Computed values

## Pt3Zn2Al [Cmmm]
r2SCAN results
incompressibility: 199 GPa

## ZnInPSe [R3m]
r2SCAN+rVV10 results
incompressibility: 68 GPa

## CaCu4Ge2 [R-3m]
r2SCAN results
incompressibility: 89 GPa

## MnNb6O4 [P4/mmm]
PBEsol results
incompressibility: 214 GPa

## Zr2MoAu [P4/mmm]
r2SCAN results
incompressibility: 148 GPa

## ordered YTe0.25Se0.75 [P63/mmc]
r2SCAN+rVV10 results
incompressibility: 81 GPa

## Ba3YRu2O9 [P63/mmc]
r2SCAN results
incompressibility: 130 GPa

## MgZrIrPt [I-4m2]
r2SCAN results
incompressibility: 180 GPa

## InAl2BO6 [Pnma]
r2SCAN results
incompressibility: 211 GPa

## K5LiSbAs [R3m]
MACE-MPA-0 (machine-learned potential) results
incompressibility: 15 GPa

## SrSbO2Br [Cmcm]
r2SCAN results
incompressibility: 47 GPa

## Sc3Mn2CuPb3 [Amm2]
PET-OMat-S (machine-learned potential) results
incompressibility: 69 GPa

## SrRu2O6 [P-31m]
r2SCAN results
incompressibility: 104 GPa

## Pt2Pd5 [C2/m]
EAM (force field) results
incompressibility: 242 GPa

## BaSn2P2 [R-3m]
r2SCAN+rVV10 results
incompressibility: 48 GPa

## Nb4W3 [Cm]
PET-OMAD-S (machine-learned potential) results
incompressibility: 201 GPa

## BaAuSi3 [I4mm]
MACE-MPA-0 (machine-learned potential) results
incompressibility: 73 GPa

## SrTi11O20 [P-1]
r2SCAN+U results
incompressibility: 152 GPa

## ordered Mg0.2Cd0.8Te [I-4]
r2SCAN results
incompressibility: 40 GPa

## Co2O(PO4) [C2/c]
r2SCAN+U results
incompressibility: 162 GPa

## ThHg2Sn [P4/mmm]
r2SCAN results
incompressibility: 74 GPa

## LaMg3Bi3 [R-3]
r2SCAN+rVV10 results
incompressibility: 37 GPa

## Cd2Hg2SSe3 [P3m1]
r2SCAN results
incompressibility: 53 GPa

## InTiF4 [C2/c]
r2SCAN+U results
incompressibility: 32 GPa

## Al3BP4 [P-43m]
r2SCAN results
incompressibility: 102 GPa

## Cu2YGaS4 [I-4]
MACE-MPA-0 (machine-learned potential) results
incompressibility: 61 GPa

## ordered Rb0.5Cs2.5As [P3m1]
r2SCAN results
incompressibility: 11 GPa

## half-Heusler ScNiSb [F-43m]
r2SCAN results
incompressibility: 113 GPa

## NiBeP [F-43m]
r2SCAN results
incompressibility: 169 GPa

## C6H15ClN2S [P-1]
r2SCAN+rVV10 results
incompressibility: 14 GPa

## Ca5Fe2N6 [C2/c]
r2SCAN results
incompressibility: 93 GPa

## Cs2YbBr2F2 [I4/mmm]
r2SCAN+rVV10 results
incompressibility: 27 GPa